Task: estimate the r²SCAN+rVV10 result for Sr2CaUS6 in P21/c.
Answer: Bader partial charge averaged over Sr sites 1.57 e, Bader partial charge averaged over Ca sites 1.51 e, Bader partial charge averaged over U sites 2.21 e and Bader partial charge averaged over S sites -1.14 e